La2Bi4O9 (P-3c1) was studied in r2SCAN, where its rate of change of the band gap with pressure equals 1.4 meV/GPa, its calculated band gap volume deformation potential equals -0.09 eV and its bulk modulus (K) equals 64.6 GPa. GaPSe2S2 (P1) was studied in r²SCAN+rVV10, where its rate of change of the band gap with pressure equals -119 meV/GPa, its calculated band gap volume deformation potential equals 3.08 eV, its calculated logarithmic volume derivative of the minimum direct bandgap equals 0.60 eV and its bulk modulus (K) equals 26.0 GPa. Within r2SCAN, CaPd2F6 (C2/c) is found to have a rate of change of the band gap with pressure of -44.0 meV/GPa, a calculated band gap volume deformation potential of 1.42 eV, a calculated logarithmic volume derivative of the minimum direct bandgap of 1.30 eV and a bulk modulus (K) of 32.2 GPa. CuSiF6·4H2O (P21/c) was studied in r²SCAN+rVV10, where its rate of change of the band gap with pressure equals 6.3 meV/GPa, its calculated band gap volume deformation potential equals -0.14 eV, its calculated logarithmic volume derivative of the minimum direct bandgap equals -0.26 eV, its d ln M/d ln V equals 0.00 and its bulk modulus (K) equals 22.4 GPa. AgBi(CO3)2 (C2/c) was studied in r2SCAN, where its rate of change of the band gap with pressure equals 7.2 meV/GPa, its calculated band gap volume deformation potential equals -0.28 eV, its calculated logarithmic volume derivative of the minimum direct bandgap equals -0.88 eV and its bulk modulus (K) equals 38.7 GPa. Within r²SCAN+rVV10, Ag2InGaTe4 (I-42m) is found to have a rate of change of the band gap with pressure of 53.5 meV/GPa, a calculated band gap volume deformation potential of -2.53 eV, a calculated logarithmic volume derivative of the minimum direct bandgap of -2.53 eV and a bulk modulus (K) of 47.3 GPa. BaIrF6 (barium hexafluoroiridate(IV)) (R-3m) was studied in r2SCAN, where its rate of change of the band gap with pressure equals -7.4 meV/GPa, its calculated band gap volume deformation potential equals 0.42 eV, its calculated logarithmic volume derivative of the minimum direct bandgap equals 0.42 eV, its d ln M/d ln V equals 0.04 and its bulk modulus (K) equals 57.3 GPa. Ba2V2Te2O11 (P21/m) was studied in r2SCAN, where its rate of change of the band gap with pressure equals -26.4 meV/GPa, its calculated band gap volume deformation potential equals 1.19 eV, its calculated logarithmic volume derivative of the minimum direct bandgap equals 1.03 eV and its bulk modulus (K) equals 44.9 GPa. Ba2FeInO5 (Cmc21) was studied in r²SCAN+U, where its rate of change of the band gap with pressure equals 19.2 meV/GPa, its calculated band gap volume deformation potential equals -1.54 eV, its calculated logarithmic volume derivative of the minimum direct bandgap equals -1.40 eV, its d ln M/d ln V equals 0.04 and its bulk modulus (K) equals 80.1 GPa. Within r²SCAN+rVV10, caesium silver bismuth bromide double perovskite is found to have a rate of change of the band gap with pressure of -68.4 meV/GPa, a calculated band gap volume deformation potential of 1.90 eV, a calculated logarithmic volume derivative of the minimum direct bandgap of -0.04 eV and a bulk modulus (K) of 27.8 GPa. When Cs2AgBiBr6 (Fm-3m) is measured, the bulk modulus is 27.3 GPa. Within r2SCAN, Mg2SnSiN4 (I-42m) is found to have a rate of change of the band gap with pressure of 39.2 meV/GPa, a calculated band gap volume deformation potential of -6.43 eV, a calculated logarithmic volume derivative of the minimum direct bandgap of -6.85 eV and a bulk modulus (K) of 164 GPa. VOCl (Pmmn) was studied in r²SCAN+U+rVV10, where its rate of change of the band gap with pressure equals -12.0 meV/GPa, its calculated band gap volume deformation potential equals 0.38 eV, its calculated logarithmic volume derivative of the minimum direct bandgap equals 0.33 eV, its d ln M/d ln V equals 0.05 and its bulk modulus (K) equals 31.4 GPa.